{"formula": "Ta2AuC", "sg": "P63/mmc, hexagonal", "xc": "DFT (r2SCAN)", "density of states at the Fermi energy [per eV per atom]": 0.48}
{"formula": "Sr2Au4In3Sn", "sg": "P-4m2, tetragonal", "xc": "DFT (r2SCAN)", "theoretical density [g/cm3]": 9.43}
{"formula": "MgTa3B8", "sg": "P6/mmm", "xc": "r2SCAN-L", "density of electronic states g(E) within roughly 0.4 eV on either side of the Fermi level [states/eV per atom]": 0.250}
{"formula": "HfAgZn2", "sg": "Fm-3m, cubic", "xc": "PBEsol+SOC", "cell volume per atom [A^3/atom]": 16.0}